Simulation summary

formula  symmetry  functional  states at the Fermi level [per eV per atom]
EuAg5In  Pnma  r2SCAN  0.43
intermetallic MgIn3Sn2  #65  r2SCAN  0.43
AuSe2  Pma2  r2SCAN  0.042
MnNiAs  Pnma  r2SCAN  0.24
intermetallic MnFeIr6  #123  r2SCAN  0.85
Sr2PtInO6  P21/c  r2SCAN  0.50
intermetallic Y5Zr  #38  r2SCAN  1.16
B2 YbMg  -  r2SCAN  1.16
intermetallic Mg3NbCo8  #156  r2SCAN  0.88
Sn2Te2Se  #166  r2SCAN+rVV10  0.40
intermetallic Sr2In5Sn4  #12  r2SCAN  0.37
CaPd2Sn  Pmmn  r2SCAN  0.38
intermetallic LaYInGa  #99  r2SCAN  0.59
Ag5CuS3  C2/m  r2SCAN  0.009
intermetallic Ca3Au4  #148  r2SCAN  0.37
La11Ni4Ge6 (lanthanum nickel germanide)  #12  r2SCAN  0.52